Hf4CuN2 (space group Cmcm); r²SCAN; heat of formation -1.23 eV per atom
tetragonal Ti2V2Mn (space group #139); optPBE-vdW (remark: doubtful: it includes the strain energy of another functional's geometry); heat of formation -0.10 eV per atom